| Crystal | Symmetry | System | Method | VBM depth below vacuum (semi-local functional) [eV] | Surface electron affinity Eea calculated with a semilocal XC functional [eV] |
|---|---|---|---|---|---|
| La2SiO4Te | Pbcm | (010) surface | r2SCAN+rVV10 | 5.15 | 2.70 |